r2SCAN gives Nb4Rh5Ir [P-1] a mean interband ε2 from 800 to 2500 nm of 61.